DFT results

r²SCAN with HSE06 band edges run on CuAlTeS in Cc, monoclinic, tellurium monovacancy (V(Te)), in the growth that favours it most finished: formation energy with Fermi level at valence band top (charge +2) = 1.21 eV, formation energy with Fermi level at valence band top (charge +1) = 2.43 eV, formation energy with Fermi level at valence band top (charge 0) = 2.52 eV, formation energy with Fermi level at valence band top (charge -1) = 3.75 eV
r²SCAN+rVV10 run on Cmcm TiSi2(010) with a Pnnm Ti2Se(100) overlayer finished: work of separation = 3.63 J/m², shortest distance across = 2.51 Å, contact potential = -0.42 eV